r2SCAN run on Pt6Mg5Ge (Cmmm) finished: mean Bader charge (Mg) = 1.63 e, mean Bader charge (Pt) = -1.43 e, mean Bader charge (Ge) = 0.45 e
r2SCAN run on Al2V8Nb (C2/m) finished: mean Bader charge (Nb) = -0.25 e, mean Bader charge (V) = 0.10 e, mean Bader charge (Al) = -0.28 e
r2SCAN+rVV10 run on TaCuRb2Te4 (Fddd) finished: mean Bader charge (Rb) = 0.81 e, mean Bader charge (Cu) = 0.14 e, mean Bader charge (Ta) = 1.42 e, mean Bader charge (Te) = -0.79 e
r2SCAN run on Mg3TeO6 (P21/c) finished: mean Bader charge (Mg) = 1.77 e, mean Bader charge (Te) = 3.46 e, mean Bader charge (O) = -1.46 e
r2SCAN run on Y3Rh7P4 (C2/m) finished: mean Bader charge (Y) = 1.76 e, mean Bader charge (Rh) = -0.45 e, mean Bader charge (P) = -0.52 e
r2SCAN+rVV10 run on HgRb2I2F2 (I4/mmm) finished: mean Bader charge (Rb) = 0.85 e, mean Bader charge (Hg) = 0.85 e, mean Bader charge (I) = -0.48 e, mean Bader charge (F) = -0.80 e
r2SCAN run on GaAuPd4 (Cmmm) finished: mean Bader charge (Pd) = -0.12 e, mean Bader charge (Au) = -0.26 e, mean Bader charge (Ga) = 0.74 e
r2SCAN run on Pd2LaSrGe4 (Amm2) finished: mean Bader charge (Sr) = 1.40 e, mean Bader charge (La) = 1.57 e, mean Bader charge (Pd) = -0.82 e, mean Bader charge (Ge) = -0.33 e
r2SCAN run on RhH (Fm-3m) finished: mean Bader charge (Rh) = 0.12 e, mean Bader charge (H) = -0.12 e
r2SCAN run on Ti3PtC (Imma) finished: mean Bader charge (Ti) = 1.56 e, mean Bader charge (Pt) = -2.51 e, mean Bader charge (C) = -2.16 e
r2SCAN+rVV10 run on Pd2Se3 (Pmmn) finished: mean Bader charge (Pd) = 0.17 e, mean Bader charge (Se) = -0.11 e
r2SCAN+rVV10 run on Pb6LaO7Cl (C2/m) finished: mean Bader charge (Pb) = 1.24 e, mean Bader charge (La) = 2.21 e, mean Bader charge (O) = -1.27 e, mean Bader charge (Cl) = -0.76 e